Crystal  Functional  Work of separation per unit area [J m-2]  Minimum interfacial distance [Å]  Interface dipole barrier [eV]
F-43m ZnSe(110)/Pbcn CaNb2O6(100)  r²SCAN+rVV10  0.74  1.94  3.37